DFT results

Crystal & Symmetry & Method & Result \\
\hline
Ba$_3$Mg$_2$In$_2$ & Pbcm, no. 57 & r²SCAN & conventional cell volume (28 atoms) 1052 Å³; volume per atom 37.58 Å³ \\
InPb & Pm-3m & SCAN & conventional cell volume (2 atoms) 57.10 Å³ \\
Sn$_2$Si$_3$Ge$_5$ & R3m, no. 160 & rev-vdW-DF2 & conventional cell volume (hexagonal axes) 747.5 Å³; number of formula units Z 3 \\
SrYIn4 & I-4m2 & DFT-LDA & conventional cell volume 332.5 Å³; number of atoms in the cell 12; volume per atom 27.70 Å³ \\
Zr3AuCN & P-3m1 & r²SCAN & conventional cell volume (12 atoms) 184.4 Å³; volume per atom 15.37 Å³ \\
Sn$_4$S$_5$Se$_3$ & R3m, no. 160 & r²SCAN & conventional cell volume (hexagonal axes) 901.0 Å³; number of formula units Z 3 \\
CsRu$_2$O$_8$ & R-3m, no. 166 & r²SCAN & conventional cell volume (hexagonal axes) 617.8 Å³; number of formula units Z 3 \\
GeTiO$_4$ & Cmmm, no. 65 & GGA-PBEsol & conventional cell volume (12 atoms) 119.2 Å³ \\
WTiMo2Te8 & Pm & PBE+D3(BJ) & conventional cell volume (12 atoms) 290.4 Å³ \\
InBN$_2$ & P-6m2, no. 187 & GGA-PBE & conventional cell volume (Z = 1) 47.72 Å³; volume per atom 11.93 Å³ \\
LiCuS & Cmcm, no. 63 & HSE & conventional cell volume (Z = 4) 178.2 Å³ \\
CdI2-type HfTe$_2$ & - & r2SCAN+D4 & conventional cell volume (Z = 1) 94.44 Å³; volume per atom 31.48 Å³ \\
VRh & Pm-3m, no. 221 & HSE & conventional cell volume (2 atoms) 28.21 Å³ \\
VMoN & Imma & WC & conventional cell volume 133.5 Å³; number of formula units Z 4; volume per atom 11.12 Å³ \\
CdGa$_4$Sb$_4$Se & R3m, no. 160 & r2SCAN+rVV10 & conventional cell volume (hexagonal axes, 30 atoms) 853.5 Å³; volume per atom 28.45 Å³ \\
AgAu2In & F-43m & r²SCAN & conventional cell volume 294.9 Å³; number of formula units Z 4; volume per atom 18.43 Å³ \\
Cs$_2$RbLuH$_6$ & Amm2, no. 38 & r²SCAN & conventional cell volume (Z = 2) 426.2 Å³; volume per atom 21.31 Å³ \\
Nb$_2$SnS$_3$Se$_3$ & P3m1, no. 156 & rVV10 & conventional cell volume (9 atoms) 202.8 Å³ \\
α-ZrSi & Pnma & PET-MAD-S 1.6 (machine-learned potential) & conventional cell volume 141.6 Å³; number of formula units Z 4; volume per atom 17.70 Å³ \\
Lu$_2$Ti$_2$O$_5$Se$_2$ & Cmmm, no. 65 & r²SCAN & conventional cell volume (Z = 2) 377.3 Å³ \\
AlB2-type YB$_2$ & P6/mmm, no. 191 & SCAN & conventional cell volume (Z = 1) 36.23 Å³ \\
Hf$_2$Ti$_3$S$_2$ & C2/m, no. 12 & r²SCAN & conventional cell volume (14 atoms) 230.6 Å³ \\
Ti$_2$CoMg & F-43m, no. 216 & GGA-PBEsol & conventional cell volume 237.0 Å³; number of atoms in the cell 16; volume per atom 14.81 Å³ \\
AlB$_3$N$_4$ & P-4m2, no. 115 & GGA-PBEsol & conventional cell volume 55.16 Å³; number of formula units Z 1 \\
AlGa3P4 & P3m1 & HSE & conventional cell volume (8 atoms) 163.5 Å³ \\
Ti2Zn3Si & Fmmm & r²SCAN & conventional cell volume 1422 Å³; number of formula units Z 16 \\
MoSi2-type Hf$_2$Cu & - & r2SCAN+rVV10 & conventional cell volume 109.9 Å³; number of formula units Z 2 \\
Mn$_5$Ge$_3$ & C2/c, no. 15 & r²SCAN & conventional cell volume (32 atoms) 479.4 Å³; volume per atom 14.98 Å³ \\
SrGa2Br4 & C2/m & r2SCAN+rVV10 & conventional cell volume 439.2 Å³; number of formula units Z 2 \\
TiWGa6 & C2/m & r²SCAN & conventional cell volume 241.2 Å³; number of formula units Z 2 \\
Ti3Mo2Tc2 & R-3m & r²SCAN & conventional cell volume (hexagonal axes, Z = 3) 319.0 Å³ \\
PbRhO$_3$ & P6$_3$/mmc, no. 194 & r²SCAN & conventional cell volume 133.9 Å³; number of atoms in the cell 10 \\